DFT results

Q: What does r2SCAN+rVV10 give for the Pd(100)/h-BN monolayer contact?
A: The work of separation without relaxation is 0.626 J/m², the interfacial spacing is 2.745 Å, the work function Φ of the contact is 5.170 eV and the change in E_vac after adding the 2D layer is -1.143 eV.

Q: What does PBEsol give for ZrCoZn [Cmcm] (-1.6% uniaxial strain along [001])?
A: The atomic volume is 14.8 Å3/atom.

Task: estimate the r2SCAN+rVV10 with HSE06 band edges result for the point defect H_{i} in Bi2S6O21 [P-1] (in the growth that favours it most).
Answer: formation energy ΔE_f with the Fermi level at the center of the bandgap 0.70 eV

Q: What does PET-MAD, on structures that it relaxed and DFT didn't give for the face-centered cubic Pd(111) surface (remark: on (111))?
A: The E_a(H2O(g) dissociative adsorption, MLIP//MLIP) is 0.62 eV, the H2O dissociation barrier from the adsorbed state, with energies and relaxed structures from a machine-learned interatomic potential is 1.11 eV, the transition-state energy for H2O dissociation (MLIP energies and geometries) is 0.619 eV and the machine-learned force field (MLFF) energy of side-by-side H2O dissociation products at MLFF-optimized geometries is 0.05 eV.

Task: estimate the r2SCAN result for the L10 AgAu(201) surface.
Answer: surface energy γ 1.01 J/m²

Q: What does HSE06 give for AgCdF6 [P-1]?
A: The calculated direct band gap is 1.97 eV.

Task: estimate the r2SCAN result for YZrPb [P4/nmm].
Answer: N(E_F) including spin-orbit coupling 0.58 per eV per atom

Task: estimate the r2SCAN result for ordered Zn2SbI0.5Br0.5 [I-4].
Answer: lowest ω_opt(Γ) (< 0 if imaginary) 23.72 1/cm, one-third of the trace of the high-frequency dielectric tensor 7.464 and mean long-wavelength refractive index 2.732

Q: What does HSE06 give for Y3GaTe6 [Cmc2_1]?
A: The calculated energy gap is 1.35 eV.

Task: estimate the HSE06 result for AcZnAsO [P4/nmm].
Answer: magnetization M 0.00 Bohr magnetons per atom

Task: estimate the r2SCAN result for Al in dilute solid solution in L12 YTl3 (remark: it replaces Tl).
Answer: solution enthalpy at the solid solubility limit 0.53 eV and solute relaxation volume -8.9 Å³ per solute atom

Q: What does r2SCAN give for 193Ir Mössbauer spectroscopy of Mg4IrPdSi2 [P-6m2]?
A: The chemical isomer shift of Ir relative to iridium metal is 0.58 mm/s.